Calculations on GaRu2Sc8 (Imm2) with r2SCAN yield a permittivity at 633 nm (ε1) of 5.5 and a permittivity at 633 nm (ε2) of 22. With r²SCAN+rVV10, we obtain for Sn5AsSe4 (I4/m) a permittivity at 633 nm (ε1) of 17 and a permittivity at 633 nm (ε2) of 46. With r2SCAN, we obtain for Zn8Ir (I4/mmm) a permittivity at 633 nm (ε1) of -17 and a permittivity at 633 nm (ε2) of 19. With r2SCAN, we obtain for Zn11Mg3 (Immm) a permittivity at 633 nm (ε1) of -21 and a permittivity at 633 nm (ε2) of 27. With r2SCAN, we obtain for TaCrIr2 (I4/mmm) a permittivity at 633 nm (ε1) of 9.5 and a permittivity at 633 nm (ε2) of 26. With r2SCAN, we obtain for SnPdPr (P-62m) a permittivity at 633 nm (ε1) of 3.1 and a permittivity at 633 nm (ε2) of 19. Calculations on MnFeZn6 (P4/mmm) with r2SCAN yield a permittivity at 633 nm (ε1) of -1.6 and a permittivity at 633 nm (ε2) of 15. Calculations on BiAuPd6Ba2 (R-3) with r2SCAN yield a permittivity at 633 nm (ε1) of -0.64 and a permittivity at 633 nm (ε2) of 15.